First-principles data

Compound  Symmetry  experimental value  Functional  Result
Rb2LiMnBr5  Cmc21  -  HSE06  max. abs. magnetic moment per Mn atom (within atomic spheres) 4.53 μ_B
Fe4OF7  P2_1  -  HSE06  max. abs. magnetic moment per Fe atom (within atomic spheres) 3.85 μ_B; max. abs. magnetic moment per O atom (within atomic spheres) 0.20 μ_B
Rb3NaMn2Cl8  P-3m1  -  HSE06  max. abs. magnetic moment per Mn atom (within atomic spheres) 4.28 μ_B
AgTeO4  P2_1/c  -  HSE06  max. abs. magnetic moment per Ag atom (within atomic spheres) 0.51 μ_B
Ca2Ag5F12  P-1  -  HSE06  max. abs. magnetic moment per Ag atom (within atomic spheres) 0.59 μ_B; max. abs. magnetic moment per F atom (within atomic spheres) 0.12 μ_B
huntite-type lanthanum iron borate  -  -  HSE06  max. abs. magnetic moment per Fe atom (within atomic spheres) 4.07 μ_B
AcUHfO6  P-31c  -  HSE06  max. abs. magnetic moment per U atom (within atomic spheres) 0.88 μ_B
V2O3F  Amm2  -  HSE06  max. abs. magnetic moment per V atom (within atomic spheres) 1.49 μ_B
RbLiHg2F8  P-1  -  HSE06  max. abs. magnetic moment per Hg atom (within atomic spheres) 0.35 μ_B; max. abs. magnetic moment per F atom (within atomic spheres) 0.18 μ_B
MnF2 (manganese(II) fluoride)  P4_2/nmc  MnF2 (rutile, P42/mnm): ordered moment = 5 μB (for Mn)  HSE06  max. abs. magnetic moment per Mn atom (within atomic spheres) 4.32 μ_B
BaCr10O15  Cmce  -  HSE06  max. abs. magnetic moment per Cr atom (within atomic spheres) 2.80 μ_B
CsZnBe2F8  R-3  -  HSE06  max. abs. magnetic moment per Zn atom (within atomic spheres) 0.24 μ_B; max. abs. magnetic moment per F atom (within atomic spheres) 0.16 μ_B
Sr2La2CoW2O12  R-3m  -  HSE06  max. abs. magnetic moment per Co atom (within atomic spheres) 2.60 μ_B